Simulation summary

formula & symmetry & functional & result \\
\hline
V3PdCu3Mg & P4mm & PET-MAD-S 1.6 (machine-learned potential) & unit cell volume (8 atoms) 108.4 Å³; volume per atom 13.55 Å³ \\
Ga$_2$SiS & I$\bar{4}$2d, no. 122 & r²SCAN & unit cell volume 344.3 Å³; number of formula units Z 4 \\
Cd2MgZn3Te6 & P1 & GGA-PBEsol & unit cell volume (Z = 1) 369.2 Å³ \\
MgGa$_2$GeN$_4$ & Pmn2$_1$, no. 31 & HSE & unit cell volume 184.3 Å³; number of atoms in the cell 16 \\
Ru-Ni compound Ru$_2$Ni & I4/mmm, no. 139 & PET-OMat-S (machine-learned potential) & unit cell volume 77.52 Å³; number of atoms in the cell 6 \\
LiO4I & I41/a & PBE+D3(BJ) & unit cell volume 296.3 Å³; number of formula units Z 4; volume per atom 12.35 Å³ \\
Sc-Pt-Zn compound ScPt$_2$Zn$_2$ & P2$_1$/m, no. 11 & r²SCAN & unit cell volume (10 atoms) 154.9 Å³ \\
CsNa2Bi & Fm-3m & r²SCAN & unit cell volume (Z = 4) 550.1 Å³; volume per atom 34.38 Å³ \\
sodium nickel oxide NaNiO$_2$ & P2$_1$/c, no. 14 & GGA-PBEsol & unit cell volume (8 atoms) 78.27 Å³ \\
praseodymium samarium oxide PrSmO$_3$ & P2/m, no. 10 & GGA-PBEsol & unit cell volume 142.4 Å³; number of formula units Z 2 \\
Ti-Ru compound TiRu$_4$ & I4/m, no. 87 & GGA-PBEsol & unit cell volume (10 atoms) 137.9 Å³; volume per atom 13.79 Å³ \\
GaAlSb2 & R3m & r²SCAN & unit cell volume (hexagonal axes) 349.3 Å³; number of formula units Z 3 \\
BaHfP$_2$O$_8$ & P$\bar{3}$m1, no. 164 & SevenNet-0+D3(BJ) (machine-learned potential) & unit cell volume 181.5 Å³; number of formula units Z 1 \\
ordered W$_{0.2}$Mo$_{0.8}$ & C2/m, no. 12 & HSE & unit cell volume 155.0 Å³; number of atoms in the cell 10 \\
Sc2S3 & Pbcn & r2SCAN+rVV10 & unit cell volume (Z = 4) 407.0 Å³; volume per atom 20.35 Å³ \\
SiGe & P-3m1 & PET-MAD-S 1.6 (machine-learned potential) & unit cell volume 85.67 Å³; number of atoms in the cell 4 \\